{"compound": "In₅Ca₄", "space_group": "#194", "method": "DFT-r2SCAN", "remark": "metallic, and in good metals electrons carry most of the heat", "bulk over shear modulus": 2.44, "longitudinal sound speed [km/s]": 3.49, "transverse sound speed [km/s]": 1.80, "mean sound speed [km/s]": 2.01, "Debye temperature [K]": 193, "minimum lattice thermal conductivity [W/(m K)]": 0.41}
{"compound": "PtNiBa₂O₆", "space_group": "#225", "method": "r²SCAN+U", "remark": "metallic, and in good metals electrons carry most of the heat", "bulk over shear modulus": 1.96, "longitudinal sound speed [km/s]": 5.44, "transverse sound speed [km/s]": 3.00, "mean sound speed [km/s]": 3.34, "Debye temperature [K]": 422, "minimum lattice thermal conductivity [W/(m K)]": 1.1}